Calculations on Sc2ZrRh4Zn intermetallic (R-3m) with DFT-r2SCAN yield an interband ε2 (3 eV) of 13 and an interband ε2 (5 eV) of 14.
Calculations on CuZn2Ga intermetallic (P4/mmm) with DFT-r2SCAN yield an interband ε2 (0.5 eV) of 100, an interband ε2 (0.75 eV) of 70, an interband ε2 (1 eV) of 34, an interband ε2 (1.25 eV) of 20, an interband ε2 (1.5 eV) of 18 and an interband ε2 (2 eV) of 17.
Calculations on SrMg5Sn2 (Immm) with DFT-r2SCAN yield an interband ε2 (0.5 eV) of 16, an interband ε2 (0.75 eV) of 22, an interband ε2 (1 eV) of 25, an interband ε2 (1.25 eV) of 22, an interband ε2 (1.5 eV) of 23 and an interband ε2 (2 eV) of 29.
Calculations on ytterbium silver antimonide (YbAgSb) (Pnma) with DFT-r2SCAN yield an interband ε2 (0.5 eV) of 14, an interband ε2 (0.75 eV) of 16, an interband ε2 (1 eV) of 11, an interband ε2 (1.25 eV) of 7.8, an interband ε2 (1.5 eV) of 7.4 and an interband ε2 (2 eV) of 10.
Calculations on ordered PdGe0.25Si0.75 (Pm) with DFT-r2SCAN yield an interband ε2 (0.5 eV) of 39, an interband ε2 (0.75 eV) of 24, an interband ε2 (1 eV) of 20, an interband ε2 (1.25 eV) of 15, an interband ε2 (1.5 eV) of 15 and an interband ε2 (2 eV) of 19.
With DFT-r2SCAN, we obtain for Hf2PdPt3 (P4mm) an interband ε2 (0.5 eV) of 30, an interband ε2 (0.75 eV) of 22, an interband ε2 (1 eV) of 18, an interband ε2 (1.25 eV) of 22, an interband ε2 (1.5 eV) of 17 and an interband ε2 (2 eV) of 11.
Calculations on IrGaAl intermetallic (Pnma) with DFT-r2SCAN yield an interband ε2 (0.5 eV) of 5.2, an interband ε2 (0.75 eV) of 5.4, an interband ε2 (1 eV) of 7.3, an interband ε2 (1.25 eV) of 7.8, an interband ε2 (1.5 eV) of 8.4 and an interband ε2 (2 eV) of 11.
Calculations on LaScPd2Ge2 (P-3m1) with DFT-r2SCAN yield an interband ε2 (3 eV) of 11 and an interband ε2 (5 eV) of 10.
Calculations on NiPdPt2 intermetallic (R-3m) with DFT-r2SCAN yield an interband ε2 (3 eV) of 12 and an interband ε2 (5 eV) of 4.7.
Calculations on Ca2LaPt3 intermetallic (Cmmm) with DFT-r2SCAN yield an interband ε2 (0.5 eV) of 23, an interband ε2 (0.75 eV) of 8.6, an interband ε2 (1 eV) of 12, an interband ε2 (1.25 eV) of 24, an interband ε2 (1.5 eV) of 26 and an interband ε2 (2 eV) of 19.
With DFT-r2SCAN, we obtain for Ni4AuS8 (F-43m) an interband ε2 (0.5 eV) of 7.6, an interband ε2 (0.75 eV) of 15, an interband ε2 (1 eV) of 33, an interband ε2 (1.25 eV) of 29, an interband ε2 (1.5 eV) of 23 and an interband ε2 (2 eV) of 16.
With DFT-r2SCAN, we obtain for Zr4Rh3Ir (I4/mmm) an interband ε2 (3 eV) of 12 and an interband ε2 (5 eV) of 12.
With DFT-r2SCAN, we obtain for NaRe2O2F6 (C2/m) an interband ε2 (0.5 eV) of 0.06, an interband ε2 (0.75 eV) of 0.14, an interband ε2 (1 eV) of 0.07, an interband ε2 (1.25 eV) of 0.27, an interband ε2 (1.5 eV) of 2.9 and an interband ε2 (2 eV) of 0.03.
Calculations on Y3Pt4Ga4 intermetallic (Immm) with DFT-r2SCAN yield an interband ε2 (0.5 eV) of 82, an interband ε2 (0.75 eV) of 48, an interband ε2 (1 eV) of 33, an interband ε2 (1.25 eV) of 27, an interband ε2 (1.5 eV) of 26 and an interband ε2 (2 eV) of 16.
Calculations on Eu3Rh2B2N3 (I4/mmm) with DFT-r2SCAN yield an interband ε2 (3 eV) of 6.2 and an interband ε2 (5 eV) of 4.9.
Calculations on Ag4Au3In intermetallic (C2/m) with DFT-r2SCAN yield an interband ε2 (3 eV) of 5.7 and an interband ε2 (5 eV) of 3.7.
With DFT-r2SCAN, we obtain for CaIn2Sn2 intermetallic (Cmcm) an interband ε2 (3 eV) of 7.6 and an interband ε2 (5 eV) of 3.2.
Calculations on MnNiZn intermetallic (Imm2) with DFT-r2SCAN yield an interband ε2 (3 eV) of 16 and an interband ε2 (5 eV) of 6.7.
Calculations on calcium hafnium zirconium nitride (CaHf2Zr3N6) (C2/m) with DFT-r2SCAN yield an interband ε2 (0.5 eV) of 109, an interband ε2 (0.75 eV) of 36, an interband ε2 (1 eV) of 18, an interband ε2 (1.25 eV) of 8.5, an interband ε2 (1.5 eV) of 5.9 and an interband ε2 (2 eV) of 1.9.
Calculations on NbPd2 intermetallic (I4/mmm) with DFT-r2SCAN yield an interband ε2 (3 eV) of 33 and an interband ε2 (5 eV) of 9.5.
Calculations on scandium platinum copper germanide (Sc3Pt3CuGe2) (P-62m) with DFT-r2SCAN yield an interband ε2 (3 eV) of 15 and an interband ε2 (5 eV) of 8.3.
Calculations on Ti6CO2 (Pnnm) with DFT-r2SCAN yield an interband ε2 (0.5 eV) of 55, an interband ε2 (0.75 eV) of 33, an interband ε2 (1 eV) of 32, an interband ε2 (1.25 eV) of 27, an interband ε2 (1.5 eV) of 22 and an interband ε2 (2 eV) of 18.
Calculations on Zr2Ni2In intermetallic (Cmmm) with DFT-r2SCAN yield an interband ε2 (3 eV) of 17 and an interband ε2 (5 eV) of 9.0.
With DFT-r2SCAN, we obtain for ScGaGe (Cmmm) an interband ε2 (3 eV) of 19 and an interband ε2 (5 eV) of 8.7.
With DFT-r2SCAN, we obtain for Y3Zn9Ga2 intermetallic (Immm) an interband ε2 (3 eV) of 13 and an interband ε2 (5 eV) of 7.8.
Calculations on TiNb2 intermetallic (C2/m) with DFT-r2SCAN yield an interband ε2 (3 eV) of 17 and an interband ε2 (5 eV) of 13.
With DFT-r2SCAN, we obtain for Mg7Cu2Ga2 (C2/m) an interband ε2 (0.5 eV) of 133, an interband ε2 (0.75 eV) of 92, an interband ε2 (1 eV) of 75, an interband ε2 (1.25 eV) of 56, an interband ε2 (1.5 eV) of 38 and an interband ε2 (2 eV) of 21.
With DFT-r2SCAN, we obtain for Ag2SbS3 (Immm) an interband ε2 (0.5 eV) of 30, an interband ε2 (0.75 eV) of 22, an interband ε2 (1 eV) of 14, an interband ε2 (1.25 eV) of 12, an interband ε2 (1.5 eV) of 8.4 and an interband ε2 (2 eV) of 5.3.
Calculations on CaMo2Si2C (P4/mmm) with DFT-r2SCAN yield an interband ε2 (3 eV) of 11 and an interband ε2 (5 eV) of 9.2.
Calculations on Ca2IrGa3 (R-3m) with DFT-r2SCAN yield an interband ε2 (0.5 eV) of 66, an interband ε2 (0.75 eV) of 30, an interband ε2 (1 eV) of 30, an interband ε2 (1.25 eV) of 28, an interband ε2 (1.5 eV) of 24 and an interband ε2 (2 eV) of 14.
Calculations on Hf4CNS2 (P-3m1) with DFT-r2SCAN yield an interband ε2 (0.5 eV) of 37, an interband ε2 (0.75 eV) of 23, an interband ε2 (1 eV) of 20, an interband ε2 (1.25 eV) of 26, an interband ε2 (1.5 eV) of 23 and an interband ε2 (2 eV) of 16.
With DFT-r2SCAN, we obtain for MgZnAl3 intermetallic (P21/m) an interband ε2 (3 eV) of 8.4 and an interband ε2 (5 eV) of 1.6.